First-principles data

When Ni2GaAl (Fm-3m, No. 225) is calculated with WC, the cell volume per atom is 11.9 A^3/atom. When Y2AuAl2 (P4/mbm) is calculated with r2SCAN, the cell volume per atom is 22.0 A^3/atom. When Pt10NiPd (Cm, No. 8) is calculated with CHGNet 0.3.0 (machine-learned potential), the cell volume per atom is 15.3 A^3/atom. We ran r2SCAN+D3(BJ) on SbAs3Se6 (P2_1/m, No. 11) and found that its cell volume per atom is 25.5 A^3/atom. When Ti2RuNiAl2 (P-6m2, No. 187) is calculated with SevenNet-l3i5 (machine-learned potential), the cell volume per atom is 14.4 A^3/atom. When Ti2Nb3Si4 (P21/c) is calculated with r2SCAN, the cell volume per atom is 15.7 A^3/atom. We ran r2SCAN+rVV10 on PdTa2O7 (P2_1/c, No. 14) and found that its cell volume per atom is 11.3 A^3/atom. We ran r2SCAN+U on Cs2SrPu3O12 (P-1, No. 2) and found that its cell volume per atom is 17.4 A^3/atom.